First-principles data

| Crystal | Space group | Case | Theory | Remark | Result |
|---|---|---|---|---|---|
| ScRhZnGa | No. 216 | - | r2SCAN | - | CIE L* 77; CIE 1976 a* coordinate -7; b* 14; chroma (C*ab) 15 |
| Zr4PtSi4 | No. 38 | (1 0 0)-oriented surface | r2SCAN | - | surface energy σ 1.85 J/m^2 |
| ordered Sr0.5Ca0.5AgF4 | No. 97 | - | OFR2 | doubtful: a missing or small moment may come from starting with too little spin, or none | electronic DOS in a window of about ±0.4 eV centered on the Fermi energy 0.446 states/eV per atom |
| Ba3SrTa2O9 | No. 194 | holes in the valence band | HSE06 with spin–orbit coupling | - | thermopower at 300 K for a doping level of 1e+18 cm⁻³ 643 μV/K; thermopower at 300 K for a doping level of 1e+19 cm⁻³ 445 μV/K; thermopower at 300 K for a doping level of 1e+20 cm⁻³ 250 μV/K; thermopower at 300 K for a doping level of 1e+21 cm⁻³ 78 μV/K |